Simulation summary

1. MnScInS3 (space group Cmcm): r2SCAN volume of the unit cell (Z = 4) 530.6 Å³
2. L12 ZrIr3 (space group Pm-3m): r2SCAN volume of the unit cell (Z = 1) 62.11 Å³
3. BaAg2Sn2 (space group I4/mmm): r2SCAN+SOC volume of the unit cell (10 atoms) 270.0 Å³
4. NaCl-type AlSb: PBEsol volume of the unit cell 184.1 Å³, number of formula units Z 4, volume per atom 23.01 Å³
5. SrPdSe (space group I41md): MS2 volume of the unit cell (12 atoms) 281.2 Å³, volume per atom 23.43 Å³
6. Fe8TiO14 (space group R3): r2SCAN+U volume of the unit cell (hexagonal axes) 2132 Å³, number of atoms in the cell 207
7. SnPt2S2Se4 (space group C2/m): r2SCAN+D3(BJ) volume of the unit cell 396.9 Å³, number of atoms in the cell 18
8. ferroelectric LiNbO3 (space group R3c): PET-OMat-S (machine-learned potential) volume of the unit cell (hexagonal axes, Z = 6) 331.6 Å³, volume per atom 11.05 Å³
9. Cu3NbTe4 (space group I-42m): r2SCAN volume of the unit cell 432.1 Å³, number of atoms in the cell 16, volume per atom 27.00 Å³
10. LaRuSi (space group P4/nmm): r2SCAN+SOC volume of the unit cell (Z = 2) 129.8 Å³
11. Ca4La2Ga5Hf2Si4BO28 (space group C2): HSE06 volume of the unit cell 1145 Å³, number of formula units Z 2, volume per atom 12.45 Å³
12. NdGa3 (space group Pm-3m): r2SCAN volume of the unit cell (Z = 1) 81.11 Å³
13. W2Pd (space group P4/nmm): PBEsol volume of the unit cell (6 atoms) 91.60 Å³
14. δ3-MoN: MACE-MPA-0 (machine-learned potential) volume of the unit cell (16 atoms) 159.1 Å³
15. TiO2 (space group Fd-3m): PET-OMAD-S (machine-learned potential) volume of the unit cell (24 atoms) 578.1 Å³
16. TiSnS3Se (space group P3m1): PBE+D3(BJ) volume of the unit cell (6 atoms) 127.8 Å³, volume per atom 21.29 Å³